Calculated properties

Crystal & Space group & Method & Remark & Result \\
\hline
MnGeN₂ & R-3m, no. 166 & PBEsol+DMFT & not the ground state & long-time d-shell moment in the paramagnet (maximum over sites) 2.814 μ_B; instantaneous d-shell moment (maximum over sites) 3.093 μ_B \\
BaNiAuP & P4/nmm, no. 129 & r²SCAN & - & zz component of the Ba electric-field-gradient tensor in its principal axis system -12.9 ×10²¹ V/m²; Ba-site field-gradient asymmetry parameter 0.00; Ba quadrupolar coupling magnitude 73.8 MHz; Ba NQR frequency ν_NQR (highest line) 36.9 MHz; zz component of the Ni electric-field-gradient tensor in its principal axis system 0.59 ×10²¹ V/m²; Ni-site field-gradient asymmetry parameter 0.00 \\